Simulation summary

r²SCAN predicts that Gd$_{2}$LuPd$_{2}$ [R$\bar{3}$] has a unit-cell volume (hexagonal axes) of 1092 Å³ and a number of formula units Z of 9.